Computed values

r2SCAN predicts that ullmannite-type PdSbSe has an elastic constant (C11) of 150 GPa, an elastic constant (C12) of 62.1 GPa and an elastic constant (C44) of 30.4 GPa. r2SCAN predicts that Sm3MnAlS7 (space group P63, #173) has an elastic constant (C11) of 114 GPa, an elastic constant (C12) of 35.7 GPa, an elastic constant (C13) of 48.1 GPa, an elastic constant (C33) of 85.2 GPa and an elastic constant (C44) of 41.3 GPa. r2SCAN predicts that Mg5Au3 (space group I4/mcm, #140) has an elastic constant (C11) of 135 GPa, an elastic constant (C12) of 60.2 GPa, an elastic constant (C13) of 34.1 GPa, an elastic constant (C33) of 158 GPa, an elastic constant (C44) of 18.4 GPa and an elastic constant (C66) of 43.4 GPa. r2SCAN predicts that BaGa2 (space group Imma, #74) has an elastic constant (C44) of 36.4 GPa, an elastic constant (C55) of 34.2 GPa and an elastic constant (C66) of 39.1 GPa. r2SCAN gives Pt5Au (space group P4/mmm, #123) an elastic constant (C11) of 313 GPa, an elastic constant (C12) of 201 GPa, an elastic constant (C13) of 217 GPa, an elastic constant (C33) of 284 GPa and an elastic constant (C66) of 33.1 GPa. r2SCAN predicts that TlCuHfSe3 (space group Cmcm, #63) has an elastic constant (C11) of 105 GPa, an elastic constant (C12) of 21.9 GPa, an elastic constant (C13) of 17.4 GPa, an elastic constant (C22) of 49.9 GPa, an elastic constant (C23) of 21.7 GPa and an elastic constant (C33) of 126 GPa. r²SCAN+rVV10 gives Ta2MoSeS5 (space group Cm, #8) an elastic constant (C46) of 3.3 GPa. r2SCAN predicts that Eu2AgSi3 (space group Fddd, #70) has an elastic constant (C11) of 169 GPa, an elastic constant (C12) of 46.9 GPa, an elastic constant (C13) of 30.0 GPa, an elastic constant (C22) of 170 GPa, an elastic constant (C23) of 29.6 GPa and an elastic constant (C33) of 87.2 GPa. r2SCAN gives RhIrB (space group P21/m, #11) an elastic constant (C11) of 495 GPa, an elastic constant (C12) of 209 GPa, an elastic constant (C13) of 161 GPa, an elastic constant (C22) of 451 GPa, an elastic constant (C23) of 166 GPa and an elastic constant (C33) of 478 GPa. r2SCAN predicts that AgScSi2O6 (space group C2/c) has an elastic constant (C44) of 46.0 GPa, an elastic constant (C55) of 44.6 GPa, an elastic constant (C66) of 78.1 GPa, an elastic constant (C15) of 14.5 GPa, an elastic constant (C25) of 13.3 GPa and an elastic constant (C35) of 13.1 GPa. r2SCAN predicts that KCaAsO4 (space group Cmcm, #63) has an elastic constant (C11) of 129 GPa, an elastic constant (C12) of 33.5 GPa, an elastic constant (C13) of 27.2 GPa, an elastic constant (C22) of 156 GPa, an elastic constant (C23) of 58.7 GPa and an elastic constant (C33) of 135 GPa. r2SCAN predicts that Y3Cu2Al4 (space group C2/m, #12) has an elastic constant (C46) of -0.8 GPa. r2SCAN predicts that Mg5Al7O16 (space group P2/m) has an elastic constant (C11) of 320 GPa, an elastic constant (C12) of 85.1 GPa, an elastic constant (C13) of 154 GPa, an elastic constant (C22) of 329 GPa, an elastic constant (C23) of 149 GPa and an elastic constant (C33) of 268 GPa. r²SCAN+rVV10 gives C5H9Al3FN2O12P3 (space group P-1, #2) an elastic constant (C24) of 21.8 GPa, an elastic constant (C25) of 0.9 GPa, an elastic constant (C26) of -12.4 GPa, an elastic constant (C34) of 17.6 GPa, an elastic constant (C35) of 8.6 GPa and an elastic constant (C36) of -6.6 GPa. r2SCAN gives CaPd4Sn2 (space group I4/mcm, #140) an elastic constant (C11) of 141 GPa, an elastic constant (C12) of 92.6 GPa, an elastic constant (C13) of 102 GPa, an elastic constant (C33) of 169 GPa, an elastic constant (C44) of 33.8 GPa and an elastic constant (C66) of 11.2 GPa. r²SCAN+rVV10 gives Na6MnTe4 (space group P63mc) an elastic constant (C11) of 38.3 GPa, an elastic constant (C12) of 21.6 GPa, an elastic constant (C13) of 14.8 GPa, an elastic constant (C33) of 27.8 GPa and an elastic constant (C44) of 8.3 GPa. r2SCAN predicts that DyNiC2 (space group Amm2) has an elastic constant (C11) of 229 GPa, an elastic constant (C12) of 70.9 GPa, an elastic constant (C13) of 84.2 GPa, an elastic constant (C22) of 407 GPa, an elastic constant (C23) of 165 GPa and an elastic constant (C33) of 346 GPa. r²SCAN+rVV10 gives GaCrSe3 (space group Cmc21, #36) an elastic constant (C44) of 6.3 GPa, an elastic constant (C55) of 41.2 GPa and an elastic constant (C66) of 16.7 GPa. r2SCAN predicts that LaMoO4Br (space group Pc, #7) has an elastic constant (C46) of 0.0 GPa. r2SCAN predicts that Sr5Si2Sb (space group I4/mcm) has an elastic constant (C11) of 76.0 GPa, an elastic constant (C12) of 17.9 GPa, an elastic constant (C13) of 20.5 GPa, an elastic constant (C33) of 53.1 GPa, an elastic constant (C44) of 28.4 GPa and an elastic constant (C66) of 30.2 GPa. r2SCAN gives ScPdGa (space group Pnma) an elastic constant (C11) of 118 GPa, an elastic constant (C12) of 80.2 GPa, an elastic constant (C13) of 94.6 GPa, an elastic constant (C22) of 213 GPa, an elastic constant (C23) of 108 GPa and an elastic constant (C33) of 200 GPa. r²SCAN and HSE06 gives Gd3Lu13O24 (space group C2, #5) an elastic constant (C46) of -0.5 GPa. r2SCAN gives Nb4C2BiS (space group P-6m2) an elastic constant (C11) of 258 GPa, an elastic constant (C12) of 123 GPa, an elastic constant (C13) of 115 GPa, an elastic constant (C33) of 263 GPa and an elastic constant (C44) of 58.0 GPa. r2SCAN predicts that AgPO3 (space group P21/c, #14) has an elastic constant (C11) of 45.0 GPa, an elastic constant (C12) of 9.4 GPa, an elastic constant (C13) of 26.2 GPa, an elastic constant (C22) of 47.9 GPa, an elastic constant (C23) of 14.5 GPa and an elastic constant (C33) of 35.1 GPa.